According to optB88-vdW, Pb2ZrHfO6 [Pmm2] has a unit cell volume of 146.5 Å³ and a number of formula units Z of 1.
At the vdW-DF2 level, B4N3P [Amm2] shows a volume of the unit cell of 125.5 Å³ and a number of formula units Z of 2.